Formula	Space group	Method	Cell volume V (Z = 2) [Å³]	Volume per atom [Å³]
tetragonal BaAg2GeS4	I-42m, tetragonal	DFT-r2SCAN	378.9	23.68